DFT results

monoclinic Pd5B2 (100) on top of cubic GaAs (110) by r2SCAN+rVV10 (remark: this method failed a lab check: work of separation) => separation work 1.86 J/m²
ScHfN2 (No. 166) by r2SCAN => occupation n_3d per Sc atom 1.6, centre of gravity of the occupied Sc 3d states with respect to the Fermi energy -4.13 eV, occupation n_5d per Hf atom 2.2, centre of gravity of the occupied Hf 5d states with respect to the Fermi energy -4.87 eV, occupation n_2p per N atom 4.2, centre of gravity of the occupied N 2p states with respect to the Fermi energy -5.07 eV
Ni3Co2Sb(PO4)6 (P1) by r2SCAN+U => calculated energy gap Eg in the insulating spin channel 3.76 eV
Cs2NpI5Br (No. 107) by r2SCAN+rVV10 => electron density-of-states effective mass 9.4 m0, effective density of states in the conduction band at 300 K 7.2e+20 cm⁻³, spacing of the two lowest conduction bands in the spin channel of the CBM 0.00 eV, mh* 5.0 m0, valence-band density-of-states effective mass 7.2 m0, effective valence band density of states (300 K) 4.9e+20 cm⁻³
C12H12Dy2N2O16 (No. 2) by r2SCAN+rVV10 => average Bader volume per N atom 10.5 Å3, average Bader volume per H atom 4.6 Å3, average Bader volume per Dy atom 12.9 Å3, average Bader volume per C atom 5.9 Å3, average Bader volume per O atom 15.8 Å3
4H-SiC (P63mc), Cl on C's site next to vanadium (V, which isn't a vacancy) on Si's site by HSE06 => net spin moment at charge +3 1 μB, net spin moment at charge +2 2 μB, net spin moment at charge -1 3 μB
Ba6In5 (Immm) by r2SCAN => (ρλ)_max (worst transport axis) 104 ×10⁻¹⁶ Ω m², transport spin polarization Pt -71 %
tetragonal Cu2ZnGeS4 (001) on top of tetragonal ZrO2 (001) by r2SCAN+rVV10 => separation work 0.870 J/m², shortest interatomic distance across the interface 2.08 Å, interface dipole 0.203 eV
La2FeAgC (No. 123) by r2SCAN => ΔHf -0.2 eV/atom
BaCaIr2O8 (No. 5) by BLYP => DOS within ~0.4 eV of EF 0.599 states/eV per atom, spin polarisation near the Fermi level 39.23 %, largest on-site spin moment 0.444 μB
GeSi4 (No. 141), (001) facet, H-capped slab of thickness 20.5 Å by HSE06 => calculated bandgap energy 1.3 eV; vs expt.: Si0.8Ge0.2 (alloy, amorphous): optical gap 1.62 eV (film, hydrogenated (a-Si1-xGex:H), glow discharge)
SnGe7 (No. 215), single indium impurity atom by r2SCAN (remark: it replaces Ge) => solution energy at the solubility limit 0.32 eV, solute-induced volume change 10.7 Å³ per solute atom
hexagonal WSe2 (0001) on top of orthorhombic SrBi2Ta2O9 (110) by r2SCAN+rVV10 => separation work 0.380 J/m², shortest interatomic distance across the interface 2.82 Å, interface dipole -0.120 eV
NbWMoC3 (Cm) by PET-OMAD-S (machine-learned potential) => lowest q = 0 optical phonon frequency ν_opt (minus sign if imaginary) 192.4 cm-1
BaRu(AsO4)2 (No. 147) by HSE06 => calculated bandgap energy 1.9 eV
Sc2FeRh5B2 (No. 127), (110) facet, ScRh2-terminated, with B beneath by r2SCAN => electron work function 4.3 eV
Y3Au2 (No. 127) by PBEsol + spin-orbit coupling => SC transition temperature (mu star = 0.10) 0.54 K, SC transition temperature (mu star = 0.16) 0.11 K
YCuZnAsP (P3m1), temperature: 900, bands: hse06, carriers: electrons, doping: 19 by perturbation theory (r2SCAN) => electronic relative permittivity εel provided to AMSET 16.6
Ag2GeSiS4 (No. 31) by r2SCAN (remark: signs depend on the cell's orientation) => piezoelectric strain constant d15 38.2 pC/N, piezoelectric strain constant d24 -30.5 pC/N, piezoelectric strain constant d31 0.2 pC/N, piezoelectric strain constant d32 -3.5 pC/N, piezoelectric strain constant d33 3.9 pC/N
fcc Pt (100) on top of tetragonal Ti4O5 (100) by r2SCAN+rVV10 => separation work 4.38 J/m², shortest interatomic distance across the interface 2.36 Å, ΔΦ (Pt relative to Ti4O5) 3.01 eV
Hf2ZrPt4Sb4 (No. 121), Sn on the Sb site, 4e position (0, 0, 0.27), grown under conditions most conducive to this defect by r2SCAN with HSE06 band edges => formation energy for EF in the middle of the band gap 0.18 eV
Pd8Bi (No. 139) by r2SCAN => average Bader volume per Pd atom 15.6 Å3, average Bader volume per Bi atom 17.7 Å3
CoMn4O8 (R-3m) by r2SCAN+U => depth of the other spin channel's band edge below the valence band maximum 0.33 eV, energy of the other spin channel's band edge above the conduction band minimum 0.51 eV
trigonal Mg(OH)2 (0001) on top of fcc Ni (111) by r2SCAN+rVV10 (remark: this method missed its lab check) => film material's bulk k-value (static, out-of-plane) 4.10, high-frequency relative permittivity ε∞ of the film's bulk crystal along the interface normal 2.56